Compound & Method & Schottky barrier height for electrons [eV] \\
\hline
W(110)/Li$_{2}$O(111) & r2SCAN+rVV10 with HSE06 band edges & 4.84 \\
Sb(0001)/baddeleyite-structured HfO$_{2}$($\bar{1}$11) & r2SCAN+rVV10 with HSE06 band edges & 2.01 \\